| Formula | Symmetry | System | Functional | Remark | Result |
|---|---|---|---|---|---|
| MgCoSiO4 | Pnma | - | r2SCAN+U | without LO-TO splitting | top zone-centre optical mode 954 1/cm |
| SnMg2GeP4 | I-4, #82 | self-trapped hole | r2SCAN | no self-trapped carrier was found | polaron binding energy 0.00 eV |
| interstitially incorporated O at the boundary between C49-TiSi2(021) and the Si(110) substrate | - | at a coverage of 1.19 × 10¹⁴ atoms cm⁻² | r2SCAN | another sort of site lies lower; the contact is strongly strained; an idealized interface; this method failed its lab check | dopant segregation energy (interface minus Si bulk) -1.63 eV; E_interface − E_bulk(C49-TiSi2) of the dopant -3.41 eV; ΔE_partition (Si → C49-TiSi2) 1.78 eV |
| GaCd2CuSe4 | I-4, #82 | keeping the CuCd2GaS4 lattice | PBEsol | - | lowest Γ-point phonon frequency excluding acoustic modes (imaginary reported as negative) -26.93 1/cm |
| calcium perrhenate | P-3m1, #164 | - | rVV10 | - | directionally averaged hole effective mass (harmonic mean) 3.155 m_e; Voigt–Reuss–Hill shear modulus 16.28 GPa; Young's modulus (Voigt–Reuss–Hill average) 40.24 GPa; elastic modulus C11 81.52 GPa; elastic modulus C12 26.57 GPa |
| Zn3WO5 | P1 | - | r2SCAN | - | calculated lowest direct bandgap 0.47 eV |
| Zn4CuSc5 | P4/mmm, #123 | neutral vacant Sc site (Va_Sc) (site 1 of 3), supercell of 40 atoms | r2SCAN+rVV10 | - | density of states within about 0.4 eV of the Fermi energy 0.734 states/eV per atom |
| film of C49 ZrSi2 (010) on hexagonal AlN (11-20) | - | - | r2SCAN+rVV10 with HSE06 band edges | this method failed a lab check: a barrier's change between two metals on one substrate | Schottky barrier to the conduction band 2.25 eV; Schottky barrier to the valence band 3.39 eV |
| Ni2NbGe2 | I4/mmm | - | HSE06 | - | density of states within about 0.2 eV of the Fermi energy 0.298 states/eV per atom |
| Mn6N | C2/m, #12 | neutral vacant N site (Va_N), manganese-rich, 28 atoms/cell | SevenNet-l3i5 (machine-learned potential) | - | defect formation enthalpy ΔHf 0.26 eV |
| LuCr4Al8 | I4/mmm | - | r2SCAN | metallic, and in good metals electrons carry most of the heat | Pugh's ratio B/G 1.15; speed of sound (longitudinal) 6.67 km s⁻¹; transverse acoustic velocity 4.24 km s⁻¹; average acoustic velocity 4.66 km s⁻¹; Debye temperature 551 K; glass limit of κ_lat 1.3 W m-1 K-1 |
| LaCaBaSbO6 | P-1, #2 | - | r2SCAN | - | Fröhlich α (electrons) 2.90; electron polaron binding energy 165 meV; electron effective mass including polaronic renormalisation 1.3 m_e; average energy of the polar longitudinal-optic modes 55 meV |
| CrY2N3 | Immm, #71 | - | r2SCAN | - | Bader partial charge averaged over Y sites 1.99 e; Bader partial charge averaged over Cr sites 1.25 e; Bader partial charge averaged over N sites -1.74 e |
| TiZr2HfN4 | P4/mmm, #123 | - | r2SCAN | - | ρ 8.46 g/cm³; E_hull (compound itself excluded from the hull) 75 meV atom⁻¹; cohesive energy 7.08 eV per atom; density of states at the Fermi level 0.37 per eV per atom |
| In2Ba3Sb4 | C2/m, #12 | - | r2SCAN+rVV10 | - | interband part of Im ε(ω) at a photon energy of 3 eV 13; interband part of Im ε(ω) at a photon energy of 5 eV 8.2 |
| cubic RuAl (100)/fcc Cu (111), lattice match 2 | - | - | r2SCAN+rVV10 | - | interfacial work of separation 4.01 J/m²; shortest distance across the interface 2.49 Å; ΔΦ (RuAl relative to Cu) -0.614 eV |